r2SCAN gives Cu2Ga2Te3S (C2, No. 5) a cell volume V of 398.6 Å³ and a number of atoms in the cell of 16.

MS2 predicts that InGaAsSb (Pmm2, No. 25) has a cell volume of 113.2 Å³, a number of atoms in the cell of 4 and a volume per atom of 28.29 Å³.

PBEsol gives Mn2PdNi6 (C2/m) a unit-cell volume of 203.7 Å³, a number of atoms in the cell of 18 and a volume per atom of 11.31 Å³.

r2SCAN+D3(BJ) predicts that A7 elemental phosphorus has a volume of the conventional unit cell (hexagonal axes) of 92.67 Å³ and a number of atoms in the cell of 6.

PBE gives Heusler Ni2MnSb (Fm-3m, No. 225) a unit cell volume (16 atoms) of 223.0 Å³ and a volume per atom of 13.94 Å³.

PET-MAD-S 1.6+D3(BJ) (machine-learned potential) gives CsPbBrCl2 perovskite (P4/mmm, No. 123) a volume of the unit cell of 188.4 Å³, a number of formula units Z of 1 and a volume per atom of 37.67 Å³.

rev-vdW-DF2 predicts that 3R-niobium(IV) sulfide has a unit-cell volume (hexagonal axes, Z = 3) of 172.5 Å³.

revPBE gives La2YLuO6 (Pm, No. 6) a cell volume V (Z = 1) of 154.7 Å³.

HSE06 predicts that YSc3O6 (R-3, No. 148) has a cell volume V (hexagonal axes) of 395.1 Å³ and a number of atoms in the cell of 30.

r2SCAN gives NaBaLaH6 (P3, No. 143) a unit cell volume of 136.8 Å³ and a number of atoms in the cell of 9.

r2SCAN gives GaAlSb2 (I-42d, No. 122) a unit-cell volume of 466.4 Å³ and a number of formula units Z of 4.

LDA predicts that malayaite (CaSnSiO5) has a volume of the unit cell (Z = 4) of 377.7 Å³ and a volume per atom of 11.80 Å³.

PET-MAD-S 1.6 (machine-learned potential) predicts that Mg2HgO3 (P4_2/mmc, No. 131) has a unit cell volume (Z = 2) of 202.9 Å³.

vdW-DF-C09 gives RbMgSbI6 (P312, No. 149) (remark: doubtful: it relaxed to a cell whose proportions differ from the given one's by over 8%) a unit cell volume (9 atoms) of 383.7 Å³.

r2SCAN gives Ta9B19N25 (P3, No. 143) a unit cell volume (53 atoms) of 416.0 Å³ and a volume per atom of 7.850 Å³.

MACE-MPA-0+D3(BJ) (machine-learned potential) predicts that Mg4HfTiO8 (P222_1, No. 17) has a cell volume V of 316.2 Å³ and a number of formula units Z of 2.

LDA predicts that elemental bromine (Br) (R-3m, No. 166) has a unit cell volume (hexagonal axes) of 180.3 Å³, a number of atoms in the cell of 6 and a volume per atom of 30.05 Å³.

r2SCAN predicts that rocksalt cadmium monosulfide has a volume of the conventional unit cell of 162.2 Å³, a number of atoms in the cell of 8 and a volume per atom of 20.27 Å³.

r2SCAN gives Ba2PtAl (R3m, No. 160) a unit-cell volume (hexagonal axes, Z = 3) of 458.5 Å³.

PBEsol gives Ag2Cu7 (Immm, No. 71) a unit cell volume (Z = 2) of 226.7 Å³ and a volume per atom of 12.59 Å³.

r2SCAN predicts that alpha-quartz silicon(IV) oxide (P3_221, No. 154) has a unit-cell volume (9 atoms) of 113.6 Å³.

EAM (force field) predicts that Ti2WNi (Cmmm, No. 65) has a unit cell volume of 124.7 Å³ and a number of atoms in the cell of 8.

vdW-DF3-opt2 gives TiFeCoGa (F-43m, No. 216) a unit cell volume of 190.6 Å³ and a number of atoms in the cell of 16.

r2SCAN+rVV10 gives AgSbTe (P-3m1, No. 164) a cell volume (Z = 6) of 502.6 Å³ and a volume per atom of 27.92 Å³.